Calculated properties

| Compound | Symmetry | Case | Method | Result |
|---|---|---|---|---|
| ScI3 | #148 | free-standing 2D crystal, thickness 1 layer | HSE06+D3 | surface electron affinity χ 3.62 eV |
| SrCrO4 | I41/a | at 300 K | DFT-r2SCAN | phonon thermal conductivity in the a direction inside one 100 nm grain 2.5 W/mK; lattice contribution to the thermal conductivity along b within one grain of size 100 nm 2.5 W/mK; single-grain lattice thermal conductivity κ_l (c axis, 100 nm grain) 1.8 W/mK |
| RbTmS2 | #166 | free carriers (electrons) | DFT-HSE06 | absolute Seebeck coefficient S(T = 900 K) at doping level N = 1e+18 cm⁻³ -669 μV/K; absolute Seebeck coefficient S(T = 900 K) at doping level N = 1e+19 cm⁻³ -471 μV/K; absolute Seebeck coefficient S(T = 900 K) at doping level N = 1e+20 cm⁻³ -276 μV/K; absolute Seebeck coefficient S(T = 900 K) at doping level N = 1e+21 cm⁻³ -110 μV/K |
| Hf4ZnCu | #123 | - | DFT-HSE06 | lowest zone-centre optic mode frequency (negative when imaginary) 63.63 1/cm |